At the r2SCAN meta-GGA level, ScMgZnAl (F$\bar{4}$3m, cubic) shows an absorption of a small sphere in water (400 to 700 nm) of 12 μm²/μm³ and an absorption of a small sphere in water (700 to 1350 nm) of 6.8 μm²/μm³.

According to r2SCAN meta-GGA, Ta6AlSi (Pm-3) has an absorption of a small sphere in water (400 to 700 nm) of 12 μm²/μm³ and an absorption of a small sphere in water (700 to 1350 nm) of 4.7 μm²/μm³.

According to r2SCAN meta-GGA, Ho$_{2}$SbO$_{2}$ (I4/mmm, tetragonal) has an absorption of a small sphere in water (400 to 700 nm) of 27 μm²/μm³ and an absorption of a small sphere in water (700 to 1350 nm) of 3.2 μm²/μm³.

At the r2SCAN meta-GGA level, Sc$_{2}$TiZnO (P4/mmm, tetragonal) shows an absorption of a small sphere in water (400 to 700 nm) of 16 μm²/μm³ and an absorption of a small sphere in water (700 to 1350 nm) of 4.8 μm²/μm³.

According to r²SCAN+rVV10, NdTe2Se (Cmcm) has an absorption of a small sphere in water (400 to 700 nm) of 29 μm²/μm³ and an absorption of a small sphere in water (700 to 1350 nm) of 1.2 μm²/μm³.

At the r2SCAN meta-GGA level, Zr$_{6}$TaIn$_{5}$ (Cmmm, orthorhombic) shows an absorption of a small sphere in water (400 to 700 nm) of 13 μm²/μm³ and an absorption of a small sphere in water (700 to 1350 nm) of 5.2 μm²/μm³.

According to r²SCAN+rVV10, Y$_{2}$CuSb$_{4}$ (P$\bar{4}$m2, tetragonal) has an absorption of a small sphere in water (400 to 700 nm) of 17 μm²/μm³ and an absorption of a small sphere in water (700 to 1350 nm) of 5.8 μm²/μm³.

According to r2SCAN meta-GGA, Hf$_{2}$Ir (I4/mcm, tetragonal) has an absorption of a small sphere in water (400 to 700 nm) of 15 μm²/μm³ and an absorption of a small sphere in water (700 to 1350 nm) of 5.1 μm²/μm³.

At the r2SCAN meta-GGA level, La$_{2}$IrPdC (P4/mmm, tetragonal) shows an absorption of a small sphere in water (400 to 700 nm) of 20 μm²/μm³ and an absorption of a small sphere in water (700 to 1350 nm) of 5.5 μm²/μm³.

At the r2SCAN meta-GGA level, MgPd4Au3 (I4/mmm) shows an absorption of a small sphere in water (400 to 700 nm) of 20 μm²/μm³ and an absorption of a small sphere in water (700 to 1350 nm) of 5.0 μm²/μm³.

At the r2SCAN meta-GGA level, CaScSe$_{2}$ (P4/nmm, tetragonal) shows an absorption of a small sphere in water (400 to 700 nm) of 7.0 μm²/μm³ and an absorption of a small sphere in water (700 to 1350 nm) of 27 μm²/μm³.

According to r2SCAN meta-GGA, LaYAgGa (F$\bar{4}$3m, cubic) has an absorption of a small sphere in water (400 to 700 nm) of 17 μm²/μm³ and an absorption of a small sphere in water (700 to 1350 nm) of 5.6 μm²/μm³.